Within r2SCAN+D3(BJ), CuAgTe₄O₁₀ (P1̄) is found to have a magnetic moment of 0.00 μB per formula unit. double perovskite Ca2FeOsO6 (P21/c) was studied in SOGGA (remark: doubtful), where its net magnetisation per formula unit equals 2.00 μB. Within HSE06, Na₂LiPS₄ (I4̄2m) is found to have a magnetic moment of 0.00 μB per formula unit. Within r2SCAN, Y₃ZrPd₁₂ intermetallic (P4/mmm) is found to have a total spin moment of 0.00 μB per formula unit. cobalt gallium oxide (CoGa₂O₄) (Fd3̄m) was studied in r2SCAN, where its magnetic moment equals 0.00 μB per formula unit. Within PBE+U, lithium titanium vanadium oxide (Li₂Ti₇V₂O₁₉) (C2/m) (remark: another spin order may be lower) is found to have a net magnetic moment of 2.01 μB per formula unit. barium indium oxide (BaInO) (Pbcm) was studied in r2SCAN, where its net magnetisation per formula unit equals 0.00 μB. Within PBEsol, calcium samarium palladium arsenide (CaSmPd₂As₂) (P3̄m1) (remark: another spin order may be lower) is found to have a total spin moment of 5.12 μB/formula unit.